Crystal & Space group & System & Method & Remark & Result \\
\hline
ordered Sn0.5Ge0.5P & #122 & - & PBEsol & - & formation energy per atom 0.1 eV atom⁻¹ \\
Ca4Te3I2 & #12 & - & r2SCAN+rVV10 & - & energy above the convex hull 44 meV atom⁻¹; cohesive energy 4.00 eV atom⁻¹; calculated density 4.15 g/cm^3; formation energy per atom including spin-orbit coupling -1.844 eV atom⁻¹ \\
Ga4AlP5 & Imm2 & - & PBEsol & - & aggregate compressional wave velocity VP 6.371 km/s; aggregate shear-wave velocity VS 3.682 km/s; elastic Debye temperature θD 446.9 K \\
MnWO3F2 & #63 & - & r2SCAN+U & - & elastic stiffness constant C44 74.2 GPa; elastic stiffness constant C55 39.3 GPa; elastic stiffness constant C66 35.3 GPa \\
MnHfSb2O8 & #65 & - & HSE06 & - & theoretical Eg 1.8 eV \\
MgSc3O & Pm-3m & - & HSE06 & - & VRH Poisson's ratio 0.193; aggregate compressional wave velocity VP 7.544 km/s; aggregate shear-wave velocity VS 4.656 km/s; elastic Debye temperature θD 584.2 K \\
Zr3Cu4Al2 & C2/m & - & r2SCAN & - & Zr-4d N(EF) per eV per Zr atom 1.34; Cu-3d N(EF) per eV per Cu atom 0.17; Al-3p N(EF) per eV per Al atom 0.40 \\
zinc-blende BN & - & S_{N}-Va_{N} complex & HSE06 & S_N–v_N(-2) can rearrange into a lower defect; S_N–v_N(-2) has rearranged away from the named sites; S_N–v_N can rearrange into a lower defect & metastable E(−1/−2) - E_VBM 4.33 eV; metastable E_CBM - E(−1/−2) 1.46 eV \\
orthorhombic CoSb2 & - & (110) surface plane, Sb termination above Sb and 2 Co & r2SCAN & - & E_surf 1.1 J m⁻² \\
SnN2Se2 & #12 & - & r2SCAN+rVV10 & - & density-of-states mass md* for holes 5.8 m_0; valence band effective density of states Nv at 300 K 3.5e+20 per cm³; E(VB) − E(VB−1) 0.00 eV \\
MgHg3SeTe3 & P3m1 & - & r2SCAN & - & theoretical Eg 0.0 eV \\
SrAlTaO5 & #15 & - & r2SCAN & - & elastic stiffness constant C44 41.1 GPa; elastic stiffness constant C55 105 GPa; elastic stiffness constant C66 63.0 GPa; elastic stiffness constant C15 62.6 GPa; elastic stiffness constant C25 10.1 GPa; elastic stiffness constant C35 -22.3 GPa \\
NaCuCrCl6 & #5 & - & HSE06 & - & theoretical Eg 2.7 eV \\
Si(110) covered by KNbO3(100), coincidence cell 3 & - & - & r2SCAN+rVV10 with HSE06 band edges & - & valence band lineup (KNbO3 measured from Si) -2.56 eV; conduction band lineup (KNbO3 measured from Si) -0.385 eV \\
Sc4GaGeO & #63 & - & r2SCAN & - & cell volume per atom 18 Å^3/atom \\
InGeTe2 & #166 & +1.5% (0001) biaxial strain & PBEsol & - & unit-cell edge length a 4.331 Å; cell length c 20.44 Å; calculated density 6.640 g/cm^3; mean nearest-neighbor separation 2.999 Å; shortest Te–neighbor distance in the first coordination shell 2.972 Å; longest Te bond length in the first coordination shell 3.082 Å \\
BaS & #194 & - & PBEsol & - & lowest Γ-point phonon frequency excluding acoustic modes (imaginary reported as negative) 81.06 cm⁻¹; orientation-averaged phonon thermal conductivity at 300 K 4.780 W m-1 K-1; in-plane (⊥ c) lattice thermal conductivity at 300 K 4.556 W m-1 K-1; c-axis lattice thermal conductivity at 300 K 5.228 W m-1 K-1; isotopically pure lattice thermal conductivity κ_pure at 300 K, averaged over x, y and z 4.804 W m-1 K-1 \\
Ca2LaZn2Ga2 & #166 & - & PBEsol & without LO-TO splitting & highest phonon wavenumber at q = 0 (without LO–TO splitting) 206 cm⁻¹ \\
IrPt & #166 & - & r2SCAN & - & mean Bader charge on iridium atoms 0.08 e; mean Bader charge on platinum atoms -0.08 e \\
RbGdTeSe & #160 & - & r2SCAN+rVV10 & - & electron effective mass for density of states calculations 1.2 m_0; effective density of states at the conduction band edge at 300 K 3.2e+19 per cm³; gap to the next-higher conduction band in the same spin channel 0.18 eV; valence-band hole effective mass 0.72 m_0; density-of-states mass md* for holes 1.4 m_0; valence band effective density of states Nv at 300 K 4.1e+19 per cm³ \\
CsO(011) on MgSiAs2(100) & - & - & r2SCAN+rVV10 & - & ideal work of separation 0.54 J m⁻²; smallest cross-interface atomic separation 1.94 Å; potential step due to the interface dipole -2.83 eV \\
SrCuPdF6 & #149 & - & r2SCAN & - & calculated density 4.57 g/cm^3 \\
AuAg4 & I4/mmm & (001) surface, 10.3 Å film & PBEsol & - & E_surf 1.1 J m⁻² \\
LiPdH2 & #141 & - & r2SCAN & - & cell volume per atom 8 Å^3/atom \\